Calculated properties

Al1 Nb1 O4 (space group P21/c) by PBEsol -> unit-cell volume (Z = 2) 112.6 Å³
Hf2Ta2O9 (space group P-1) by r²SCAN -> unit-cell volume 266.0 Å³, number of atoms in the cell 26, volume per atom 10.23 Å³
Au1 Bi1 Cd1 Pt3 Th4 (space group Pm) by r²SCAN -> unit-cell volume (Z = 1) 248.3 Å³
Ba4 Pd3 Pt1 Te4 (space group C2) by HISS -> unit-cell volume 703.3 Å³, number of atoms in the cell 24
Al1 Au3 La2 Sn4 (space group P-4m2) by PET-OMAD-S (machine-learned potential) -> unit-cell volume 237.8 Å³, number of atoms in the cell 10
Au1 Zn3 (space group R-3m) by PBE -> unit-cell volume (hexagonal axes) 191.4 Å³, number of formula units Z 3, volume per atom 15.95 Å³
Au1 Ge3 Sr1 (space group I4mm) by LDA -> unit-cell volume 206.0 Å³, number of formula units Z 2, volume per atom 20.60 Å³
1T-TiS2 by revTPSS -> unit-cell volume 59.22 Å³, number of atoms in the cell 3, volume per atom 19.74 Å³
ZrSi2C2Sn (space group P3m1) by PBEsol -> unit-cell volume 93.29 Å³, number of formula units Z 1
Cd4 Mg2 S2 Se1 Te3 (space group C2) by LDA -> unit-cell volume 550.7 Å³, number of formula units Z 2
Nb1 Se5 W1 (space group P21/m) by r²SCAN+rVV10 -> unit-cell volume (Z = 2) 308.3 Å³
body-centered cubic Ag by PBE+rVV10L -> unit-cell volume 35.06 Å³, number of atoms in the cell 2, volume per atom 17.53 Å³